When PrP in Fm$\bar{3}$m, no. 225 is calculated with r2SCAN+rVV10, the interband ε2 (3 eV) is 8.6 and the interband ε2 (5 eV) is 8.6.
When TiNiPtIn in F$\bar{4}$3m, no. 216 is calculated with DFT (r2SCAN), the interband ε2 (0.5 eV) is 49, the interband ε2 (0.75 eV) is 46, the interband ε2 (1 eV) is 20, the interband ε2 (1.25 eV) is 15, the interband ε2 (1.5 eV) is 16 and the interband ε2 (2 eV) is 21.
When TaPd6Cu in P4/mmm is calculated with DFT (r2SCAN), the interband ε2 (3 eV) is 18 and the interband ε2 (5 eV) is 6.0.
When Ti$_{2}$Pt$_{2}$Ag in P4/mbm, no. 127 is calculated with DFT (r2SCAN), the interband ε2 (0.5 eV) is 57, the interband ε2 (0.75 eV) is 44, the interband ε2 (1 eV) is 32, the interband ε2 (1.25 eV) is 27, the interband ε2 (1.5 eV) is 27 and the interband ε2 (2 eV) is 21.
When AuAlTe in C2/m is calculated with r2SCAN+rVV10, the interband ε2 (0.5 eV) is 1.2, the interband ε2 (0.75 eV) is 3.2, the interband ε2 (1 eV) is 8.5, the interband ε2 (1.25 eV) is 13, the interband ε2 (1.5 eV) is 19 and the interband ε2 (2 eV) is 11.
We ran DFT (r2SCAN) on La4Ni3Al16 in P4/mmm and found that its interband ε2 (3 eV) is 18 and its interband ε2 (5 eV) is 7.2.
When Sr$_{2}$Bi in I4/mmm, no. 139 is calculated with r2SCAN+rVV10, the interband ε2 (0.5 eV) is 2.5, the interband ε2 (0.75 eV) is 2.7, the interband ε2 (1 eV) is 3.0, the interband ε2 (1.25 eV) is 3.5, the interband ε2 (1.5 eV) is 4.6 and the interband ε2 (2 eV) is 4.7.
When CaTi$_{2}$Rh$_{3}$ in P4/mmm, no. 123 is calculated with DFT (r2SCAN), the interband ε2 (3 eV) is 20 and the interband ε2 (5 eV) is 9.6.
We ran r2SCAN+rVV10 on ZnAuTe$_{2}$ in I$\bar{4}$2d, no. 122 and found that its interband ε2 (3 eV) is 3.9 and its interband ε2 (5 eV) is 8.9.
We ran DFT (r2SCAN) on Nb$_{6}$Ir$_{7}$Al$_{16}$ in Fm$\bar{3}$m, no. 225 and found that its interband ε2 (0.5 eV) is 34, its interband ε2 (0.75 eV) is 43, its interband ε2 (1 eV) is 19, its interband ε2 (1.25 eV) is 20, its interband ε2 (1.5 eV) is 24 and its interband ε2 (2 eV) is 24.
When Ca$_{3}$Co$_{2}$Ge$_{7}$ in Cmmm, no. 65 is calculated with DFT (r2SCAN), the interband ε2 (0.5 eV) is 89, the interband ε2 (0.75 eV) is 41, the interband ε2 (1 eV) is 38, the interband ε2 (1.25 eV) is 31, the interband ε2 (1.5 eV) is 21 and the interband ε2 (2 eV) is 15.
When Mg$_{3}$ZnGa$_{3}$Ge$_{2}$ in P$\bar{6}$2m, no. 189 is calculated with DFT (r2SCAN), the interband ε2 (3 eV) is 22 and the interband ε2 (5 eV) is 4.4.
We ran DFT (r2SCAN) on CoIr in I4$_{1}$/amd, no. 141 and found that its interband ε2 (0.5 eV) is 107, its interband ε2 (0.75 eV) is 68, its interband ε2 (1 eV) is 47, its interband ε2 (1.25 eV) is 41, its interband ε2 (1.5 eV) is 41 and its interband ε2 (2 eV) is 36.
We ran DFT (r2SCAN) on MgZnGa in Amm2 and found that its interband ε2 (0.5 eV) is 126, its interband ε2 (0.75 eV) is 58, its interband ε2 (1 eV) is 25, its interband ε2 (1.25 eV) is 26, its interband ε2 (1.5 eV) is 36 and its interband ε2 (2 eV) is 25.
We ran DFT (r2SCAN) on Pt$_{2}$AgIn in Cmmm, no. 65 and found that its interband ε2 (3 eV) is 12 and its interband ε2 (5 eV) is 6.5.
When MgRuSi in Pnma, no. 62 is calculated with DFT (r2SCAN), the interband ε2 (3 eV) is 12 and the interband ε2 (5 eV) is 8.0.
When AgCuS$_{2}$ in Pmmm, no. 47 is calculated with DFT (r2SCAN), the interband ε2 (0.5 eV) is 15, the interband ε2 (0.75 eV) is 7.9, the interband ε2 (1 eV) is 14, the interband ε2 (1.25 eV) is 4.0, the interband ε2 (1.5 eV) is 4.9 and the interband ε2 (2 eV) is 7.8.
When Ti$_{3}$Al$_{5}$ in I4/mmm, no. 139 is calculated with DFT (r2SCAN), the interband ε2 (0.5 eV) is 39, the interband ε2 (0.75 eV) is 26, the interband ε2 (1 eV) is 26, the interband ε2 (1.25 eV) is 32, the interband ε2 (1.5 eV) is 34 and the interband ε2 (2 eV) is 23.
We ran DFT (r2SCAN) on Ca$_{2}$PdGa$_{3}$ in Cm, no. 8 and found that its interband ε2 (0.5 eV) is 32, its interband ε2 (0.75 eV) is 51, its interband ε2 (1 eV) is 30, its interband ε2 (1.25 eV) is 30, its interband ε2 (1.5 eV) is 22 and its interband ε2 (2 eV) is 19.
When Ta$_{2}$Te$_{3}$ in P2$_{1}$/m, no. 11 is calculated with r2SCAN+rVV10, the interband ε2 (3 eV) is 11 and the interband ε2 (5 eV) is 12.
When Ca$_{2}$Pd$_{3}$Ge$_{2}$ in C2/m, no. 12 is calculated with DFT (r2SCAN), the interband ε2 (3 eV) is 9.9 and the interband ε2 (5 eV) is 5.5.
We ran DFT (r2SCAN) on ScCo$_{3}$B in Pm$\bar{3}$m, no. 221 and found that its interband ε2 (0.5 eV) is 25, its interband ε2 (0.75 eV) is 30, its interband ε2 (1 eV) is 27, its interband ε2 (1.25 eV) is 27, its interband ε2 (1.5 eV) is 35 and its interband ε2 (2 eV) is 22.
We ran DFT (r2SCAN) on Zr3GaAl3 in C2/m and found that its interband ε2 (0.5 eV) is 66, its interband ε2 (0.75 eV) is 36, its interband ε2 (1 eV) is 25, its interband ε2 (1.25 eV) is 23, its interband ε2 (1.5 eV) is 21 and its interband ε2 (2 eV) is 17.
We ran DFT (r2SCAN) on LiNb$_{2}$O$_{5}$ in Cmcm, no. 63 and found that its interband ε2 (0.5 eV) is 3.2, its interband ε2 (0.75 eV) is 13, its interband ε2 (1 eV) is 14, its interband ε2 (1.25 eV) is 9.2, its interband ε2 (1.5 eV) is 2.0 and its interband ε2 (2 eV) is 0.39.